1. tetragonal CaHfN2 (space group P4/nmm, #129): DFT-LDA unit cell volume (8 atoms) 121.1 Å³
2. BaPtGe (space group P213): DFT (PBE) unit cell volume 319.8 Å³, number of formula units Z 4
3. MgZnSe2 (space group P-4m2): r2SCAN meta-GGA unit cell volume (4 atoms) 97.69 Å³
4. cubic AgO2 (space group Fd-3m, #227): PET-OMat-S (machine-learned potential) unit cell volume 758.6 Å³, number of atoms in the cell 48